Computed values

Compound & Symmetry & Functional & Result \\
\hline
Cu$_2$HgPbS$_2$Te$_2$ & Fmm2 & DFT-LDA & cell volume V 802.7 Å³; number of atoms in the cell 32; volume per atom 25.08 Å³ \\
HfTiMoAu & P4mm & DFT-LDA & unit cell volume (Z = 1) 66.62 Å³ \\
VCrBC & Cmcm & r2SCAN meta-GGA & cell volume V 137.9 Å³; number of formula units Z 4 \\
Sm$_3$Y$_2$Pd$_2$Sb & Fmm2 & r2SCAN meta-GGA & unit cell volume 1696 Å³; number of formula units Z 8; volume per atom 26.50 Å³ \\
CuAg$_7$Ge & Imm2 & SevenNet-0 (machine-learned potential) & volume of the conventional unit cell (Z = 2) 312.8 Å³ \\
RbCrTe$_3$ & P6$_3$/mmc & DFT (PBE) & unit cell volume (10 atoms) 339.3 Å³ \\
BaAlSiH & Cm & PET-OMAD-S (machine-learned potential) & cell volume (Z = 2) 162.9 Å³ \\
Ni7PdAl4 & Pm & r2SCAN+rVV10 & cell volume V 138.7 Å³; number of atoms in the cell 12 \\
Cs$_3$MnF$_7$ & P4/mbm & r2SCAN+U & unit cell volume (22 atoms) 433.4 Å³ \\
Ba$_2$Ge$_3$Si & P$\bar{6}$m2 & optPBE-vdW & volume of the conventional unit cell 170.8 Å³; number of atoms in the cell 6 \\
K$_6$BiF$_{12}$ & R$\bar{3}$ & r2SCAN meta-GGA & volume of the conventional unit cell (hexagonal axes, Z = 3) 1198 Å³ \\
NaCl-type sodium bromide & - & DFT (PBE) & unit cell volume 218.4 Å³; number of formula units Z 4 \\
rock-salt PbTe & Fm-3m & r2SCAN meta-GGA & unit cell volume 279.2 Å³; number of atoms in the cell 8; volume per atom 34.90 Å³ \\
MoTe$_2$ (molybdenum ditelluride) & P31m & r2SCAN+D4 & unit cell volume 235.7 Å³; number of formula units Z 3 \\
MgTl$_2$SiTe$_4$ & I$\bar{4}$2m & r2SCAN meta-GGA & unit-cell volume 519.2 Å³; number of formula units Z 2 \\
Au$_2$CdSiS$_2$Se$_2$ & Fmm2 & DFT (PBEsol) & unit cell volume 735.2 Å³; number of atoms in the cell 32 \\
Rh (rhodium) & Fm$\bar{3}$m & optB86b-vdW & unit cell volume (4 atoms) 54.97 Å³; volume per atom 13.74 Å³ \\
HfZn$_3$Ga$_3$ & R$\bar{3}$m & r2SCAN meta-GGA & unit cell volume (hexagonal axes) 371.7 Å³; number of atoms in the cell 21 \\
Ba$_2$Sr$_2$O$_3$ & Cmm2 & MACE-MPA-0+D3(BJ) (machine-learned potential) & cell volume (Z = 2) 406.0 Å³ \\
Pt$_3$PdGe$_2$Si$_2$ & Pm & r2SCAN meta-GGA & unit cell volume 125.9 Å³; number of formula units Z 1; volume per atom 15.73 Å³ \\
CsSrSb & P4/nmm & HSE06 hybrid DFT & unit cell volume (6 atoms) 291.1 Å³ \\
W2MoO9 & Cmmm & DFT (PBE) & volume of the unit cell (24 atoms) 365.6 Å³ \\
Mg$_2$Cd$_2$ZnHgO$_6$ & Cm & SevenNet-0+D3(BJ) (machine-learned potential) & unit cell volume 344.1 Å³; number of atoms in the cell 24; volume per atom 14.34 Å³ \\
Mg$_5$B$_2$ & P$\bar{6}$m2 & r2SCAN meta-GGA & unit-cell volume 1287 Å³; number of atoms in the cell 77 \\
Ba(OH)Br (barium hydroxybromide) & P6$_3$mc & r2SCAN meta-GGA & unit cell volume 190.3 Å³; number of formula units Z 2 \\
Hf$_3$AlN & Cmcm & r2SCAN meta-GGA & conventional cell volume 332.4 Å³; number of formula units Z 4; volume per atom 16.62 Å³ \\
chalcopyrite silver indium selenide & I$\bar{4}$2d & DFT (PBE) & volume of the unit cell 463.2 Å³; number of atoms in the cell 16 \\
Cd$_2$MgSe$_3$ & I$\bar{4}$m2 & DFT (PBEsol) & volume of the conventional unit cell 330.2 Å³; number of atoms in the cell 12 \\
orthorhombic barium bromide & - & r2SCAN+rVV10 & cell volume 402.7 Å³; number of atoms in the cell 12 \\
La$_{16}$MnCu$_{15}$Sb$_{32}$ & I$\bar{4}$2m & DFT (PBEsol) & unit cell volume 3081 Å³; number of formula units Z 2 \\
NiAgPd$_2$In$_2$ & P3m1 & WC & cell volume (Z = 1) 96.71 Å³ \\
In$_2$Al$_3$P$_5$ & I$\bar{4}$m2 & SCAN & unit cell volume 446.2 Å³; number of formula units Z 2 \\